{"formula": "Ba2Cu3ZnF14", "sg": "C2/c", "xc": "r²SCAN", "electron density-of-states effective mass [mₑ]": 13, "effective density of states in the conduction band at room temperature [per cm³]": 1.2e+21, "energy separation to the next conduction band of the same spin [eV]": 0.00, "density of states effective mass of holes [mₑ]": 19, "valence band effective density of states N_v at room temperature [per cm³]": 2e+21, "VB1–VB2 splitting in the spin channel of the VBM [eV]": 0.00}
{"formula": "Sc₂MgO (scandium magnesium oxide)", "sg": "No. 166", "xc": "r²SCAN", "r2SCAN square-wire resistivity ρ (w = 8 nm, T = 300 K, any SOC correction included) [μΩ·cm]": 66.3, "Drude relaxation time at room temperature (r2SCAN, with any spin-orbit correction) [fs]": 10.3, "phonon contribution to the resistivity at 77 K from Ziman's formula with the r2SCAN functional and any spin-orbit coupling (SOC) correction [μΩ·cm]": 4.56, "Drude plasma energy at the r2SCAN level, with any correction for the spin-orbit interaction [eV]": 3.09, "temperature coefficient of the phonon-limited resistivity at room temperature (r2SCAN, with any spin-orbit correction) [% per K]": 0.406, "resistivity anisotropy ρ_max/ρ_min (r2SCAN, with any spin-orbit correction)": 1.29}
{"formula": "Ba₃Sr₃Sb₄As₂", "sg": "No. 189", "xc": "r2SCAN+rVV10 and r2SCAN", "remark": "signs depend on the cell's orientation", "piezoelectric charge coefficient d11 [pC/N]": -2.7}
{"formula": "Pm-3m MgAg(110) on Fm-3m CaF2(111)", "xc": "r2SCAN+rVV10 with HSE06 band edges", "remark": "this method failed a lab check: a barrier's change between two metals on one substrate", "Schottky barrier Φ_n [eV]": 2.39, "Schottky barrier Φ_p [eV]": 7.10}
{"formula": "cubic In₂O₃", "case": "complex formed by Ga at the In position and an O self-interstitial (Ga_In–Oᵢ)", "xc": "PBE0", "binding energy (> 0 is attractive) for (Ga_In–Oᵢ)²⁺ formed from Ga_In⁰ + Oᵢ²⁺ [eV]": 0.62, "binding energy (> 0 is attractive) for (Ga_In–Oᵢ)¹⁺ formed from Ga_In⁰ + Oᵢ¹⁺ [eV]": 0.54, "binding energy (> 0 is attractive) for (Ga_In–Oᵢ)⁰ formed from Ga_In⁰ + Oᵢ⁰ [eV]": 0.45}
{"formula": "SrNpBr6", "sg": "R-3", "xc": "r2SCAN+rVV10", "magnitude of the Np spin magnetic moment with spin-orbit coupling [μB]": 2.82, "spin contribution to the total magnetic moment with SOC [μB per formula unit]": 2.88}
{"formula": "amorphous Al₄₀O₆₀", "case": "As at the Al position (AsAl), mean over sites", "xc": "HSE06", "remark": "this method failed its lab check; a learned potential made the glass", "charge-state transition level (2+/0) referenced to the VBM [eV]": 2.17, "charge-state transition level (2+/0) under the CBM [eV]": 3.29}
{"formula": "intermetallic PdAuSn", "sg": "No. 107", "xc": "AM05", "remark": "doubtful", "avg. Fermi velocity v_F [10⁵ m/s]": 9.365}
{"formula": "Ni₂PdAsTe", "sg": "No. 11", "xc": "r²SCAN", "shear modulus [GPa]": 31.5, "Young's modulus of elasticity [GPa]": 82.9, "Poisson's ratio": 0.32, "D_calc [g/cm^3]": 8.42, "bulk modulus B [GPa]": 71.5, "universal anisotropic index": 0.75}
{"formula": "Y4GeCBi", "sg": "Cmcm", "xc": "r²SCAN", "first-neighbor distance r(Y–C) [Å]": 2.39, "first-neighbor distance r(Y–Ge) [Å]": 3.05, "first-neighbor distance r(Y–Bi) [Å]": 3.09}
{"formula": "Ir (001) in contact with SnO₂ (101) (rutile type)", "xc": "r2SCAN+rVV10", "remark": "this method failed a lab check: a work of adhesion's change between two substrates", "ideal work of separation [J m⁻²]": 2.90, "work of adhesion (limited to the metal's work of cohesion) [J m⁻²]": 2.90, "wetting angle [°]": 101}
{"formula": "zinc-blende ZnS", "sg": "F-43m", "case": "P on S's site", "xc": "HSE06", "zero-phonon line for electron capture in charge state 0 [eV]": 2.47, "Franck–Condon shift for electron capture at charge 0 [eV]": 0.47, "avg. phonon energy (e⁻ capture at q = 0) [meV]": 32, "lower bound on the Huang–Rhys factor S for electron capture in charge state 0": 14.7, "classical barrier for electron capture by multiphonon emission at a center of charge 0 [eV]": 2.16, "PL peak position for radiative electron capture by the 0 charge state [eV]": 2.01}
{"formula": "intermetallic TaRu₃Al₂", "sg": "No. 65", "xc": "PET-OMat-S (machine-learned potential)", "min. optical phonon freq. at Γ (imag. as negative) [1/cm]": 119.9}
{"formula": "Ti₃GeO₈", "sg": "No. 115", "case": "Ta at the Ti position (TaTi) (site 1 of 2), 1 in 12", "xc": "WC", "remark": "doubtful: it includes the strain energy of another functional's geometry", "energy of substitution [eV]": 0.91}
{"formula": "BaPdIn5", "sg": "P4/mmm", "xc": "r²SCAN", "heat of formation [eV per atom]": -0.43}
{"formula": "LaMgCuP2", "sg": "P3m1", "xc": "r²SCAN", "remark": "signs depend on the cell's orientation", "Pockels tensor component r13 [pm/V]": -1.22, "Pockels tensor component r51 [pm/V]": -1.02, "Pockels tensor component r33 [pm/V]": -0.89, "Pockels tensor component r22 [pm/V]": 0.76}
{"formula": "KFe₂I₈ (potassium iron iodide)", "sg": "No. 12", "xc": "r2SCAN+U+rVV10", "V_zz(K) [×10²¹ V/m²]": -0.98, "EFG asymmetry parameter η at the K site": 0.21, "magnitude of C_Q(K) [MHz]": 1.42, "highest NQR transition frequency for K [MHz]": 0.717, "V_zz(Fe) [×10²¹ V/m²]": 4.54, "EFG asymmetry parameter η at the Fe site": 0.55}
{"formula": "Cs₂GeTe₄ (101) surface", "sg": "No. 62", "xc": "r2SCAN+rVV10", "surface ionization energy [eV]": 4.05}
{"formula": "intermetallic LaCoBi₂", "sg": "No. 129", "xc": "EV93", "computed band-gap energy [eV]": 0.00}
{"formula": "HfMnCo₂Ir₂Ga₂", "sg": "No. 115", "xc": "r²SCAN", "computed band-gap energy [eV]": 0.00}
{"formula": "Ca₄Bi₂O (calcium bismuth oxide)", "sg": "No. 139", "case": "Ca diffusion via vacancies, ion charge: 2, path: the easiest that leads in all three directions", "xc": "r2SCAN+rVV10 on a learned potential's paths", "E_m (3D) [eV]": 1.39}
{"formula": "Mo₂Si (molybdenum silicide)", "sg": "No. 140", "xc": "vdW-DF3-opt1", "average volume per atom [Å³ per atom]": 14.4}
{"formula": "C₆H₂₀CoN₂O₁₂", "sg": "No. 2", "xc": "r2SCAN+U+rVV10", "ratio of bulk modulus to shear modulus": 3.30, "v_l [km/s]": 4.46, "shear sound velocity [km/s]": 2.07, "Debye-averaged speed of sound [km/s]": 2.33, "Debye temperature (Θ_D) [K]": 347, "amorphous limit of the lattice thermal conductivity [W/m-K]": 1.2}
{"formula": "Zr₅AlSb₃ (zirconium aluminum antimonide)", "sg": "No. 193", "xc": "r²SCAN", "unscreened Drude plasma frequency ħω_p [eV]": 2.34, "lowest unscreened intraband plasma energy over electric-field directions [eV]": 2.22, "first (lowest) plasmon energy [eV]": 17.47, "quasi-static Q_LSPR (−ε_1/ε_2) at 633 nm": 0.03, "solar absorptivity of the opaque material [%]": 44, "visible light transmittance of a 10 nm film [%]": 26}
{"formula": "CsLiAmO3", "sg": "Cmcm", "xc": "r²SCAN", "Am 6d projected DOS at the Fermi level (states/eV per Am atom)": 0.050, "Am 5f projected DOS at the Fermi level (states/eV per Am atom)": 1.30, "O 2p projected DOS at the Fermi level (states/eV per O atom)": 0.13}
{"formula": "HfNb2Si2C5", "sg": "Cm", "xc": "SCAN+rVV10", "mean density of states in a window of roughly ±0.4 eV centred on E_F [states/eV per atom]": 0.309}
{"formula": "Ca3Mg2", "sg": "P4/mbm", "xc": "r²SCAN", "average volume per atom [Å³ per atom]": 35.0}
{"formula": "NbVO₄ (niobium vanadium oxide)", "sg": "No. 14", "xc": "r2SCAN+U", "frequency of the lowest-lying optic mode at the zone centre [1/cm]": 93}
{"formula": "SrGeSeO₆", "sg": "No. 149", "xc": "r²SCAN", "heat of formation [eV per atom]": -1.73}
{"formula": "Ni₂GeP", "sg": "No. 57", "xc": "r²SCAN", "ħω_p [eV]": 5.45, "root-mean-square Fermi velocity [×10⁵ m/s]": 5.75, "figure of merit ρ_0λ [×10⁻¹⁶ Ω m²]": 10.5, "minimum plasma energy ħω_p [eV]": 5.03, "max. plasma freq. [eV]": 5.90, "ρ × λ (best axis) [×10⁻¹⁶ Ω m²]": 9.52}
{"formula": "Fm3̄m Cs₂TeCl₆ (111) with a Fm3̄m Cs₂SnCl₆ (111) overlayer", "xc": "r2SCAN+rVV10 with HSE06 band edges", "valence band step from Cs₂TeCl₆ to Cs₂SnCl₆ [eV]": -1.30, "conduction band step from Cs₂TeCl₆ to Cs₂SnCl₆ [eV]": -0.574}
{"formula": "AcFeO₆Br", "sg": "No. 149", "xc": "SevenNet-0 (machine-learned potential)", "shear modulus (VRH average) [GPa]": 43.20, "Young's modulus E in the Hill approximation [GPa]": 113.2, "elastic stiffness constant C11 [GPa]": 185.0, "elastic stiffness constant C12 [GPa]": 87.66, "elastic stiffness constant C13 [GPa]": 57.73, "elastic stiffness constant C33 [GPa]": 135.5}